DFT results

When VSi23O48 [P1, #1] is calculated with r²SCAN, the density is 1.43 g/cm³, the energy above competing phases is 38 meV/atom and the cohesive energy is 6.42 eV/atom.

We ran r²SCAN on SbB2NAs2 [Imm2, #44] and found that its density is 5.576 g/cm³, its mean distance to the nearest neighbour is 1.956 Å, its lattice constant a is 2.878 Å, its lattice constant b is 3.327 Å, its lattice constant c is 19.11 Å and its mean distance from the B site to its first shell of neighbours is 1.910 Å.

We ran r2SCAN+rVV10 on amorphous Ta50Ti35Pb15 oxide (remark: a learned potential made the glass) and found that its density is 6.75 g/cm³.

When melt-quenched amorphous Se56As27Ge12Sb5 is calculated with a learned potential, the density is 4.266 g/cm³, the number density is 32.414 atoms/nm³ and the mean coordination is 2.580.

We ran r2SCAN+U+rVV10 on Ta2VO7 [Pnma, #62] and found that its density is 7.78 g/cm³ and its energy above competing phases is 39 meV/atom.

We ran r²SCAN on Sc2WN4 [Pbam, #55] and found that its density is 7.07 g/cm³ and its cohesive energy is 6.37 eV/atom.

We ran r2SCAN+rVV10 on amorphous Sn10Te90 (remark: a learned potential made the glass) and found that its density is 5.828 g/cm³, its Young's modulus is 18.951 GPa, its mean coordination is 2.532, its mean bond length is 2.902 Å and its formation energy is 0.065 eV/atom.

When TiPtO4 [C2/m] is calculated with rev-vdW-DF2, the density is 7.148 g/cm³, the mean distance to the nearest neighbour is 2.000 Å, the lattice constant a is 8.956 Å, the lattice constant b is 3.067 Å, the lattice constant c is 5.288 Å and the β of the conventional cell is 101.0 °.

When TiW [Cmmm, #65] is calculated with r²SCAN, the density is 11.9 g/cm³.

We ran a learned potential on amorphous Si84Ti10Sc6 oxynitride with 10% N and found that its density is 2.430 g/cm³, its number density is 69.331 atoms/nm³ and its mean coordination of the cations is 4.103.

When V2P [Pnnm, #58] is calculated with r²SCAN, the density is 5.70 g/cm³, the energy above competing phases is 18 meV/atom, the cohesive energy is 5.10 eV/atom and the states at Fermi level is 0.48 per eV per atom.

We ran r2SCAN+rVV10 on smithsonite (ZnCO3) [R-3c, #167] and found that its density is 4.51 g/cm³, its energy above competing phases is -127 meV/atom and its cohesive energy is 5.19 eV/atom. Experimentally, ZnCO3 (R-3c) has a density of 4.3 g/cm³ (smithsonite).